Simulation summary

According to DFT (r2SCAN), SrGaS$_3$ in C2, No. 5 has a unit cell volume (Z = 8) of 957.6 Å³. At the DFT (r2SCAN) level, Li2NiSn in F-43m shows a unit cell volume (16 atoms) of 229.9 Å³. According to PET-MAD-S 1.6 (machine-learned potential), ScNbH$_2$ in Pmmm, No. 47 has a unit cell volume of 46.51 Å³ and a number of formula units Z of 1. According to SevenNet-l3i5+D3(BJ) (machine-learned potential), monoclinic HfO2 in P21/c has a unit cell volume (Z = 4) of 137.8 Å³. According to DFT (r2SCAN), GaOsO4 in I41md has a unit cell volume (24 atoms) of 251.0 Å³. At the PET-OMAD-S (machine-learned potential) level, AgBiBa$_6$N$_2$ in P$\bar{6}$m2, No. 187 shows a unit cell volume (Z = 1) of 335.7 Å³. At the r²SCAN+rVV10 level, Ag$_2$Sn$_3$Br$_8$ in C2/m, No. 12 shows a unit cell volume (26 atoms) of 827.3 Å³. At the DFT (PBEsol) level, MgNi2In4 in R-3m shows a unit cell volume (hexagonal axes) of 427.0 Å³ and a number of atoms in the cell of 21.